First-principles data

Ca<sub>2</sub>CdO<sub>2</sub>I<sub>2</sub> in C2/m was studied in PBEsol, where its absorption index k at 193 nm equals 2.053.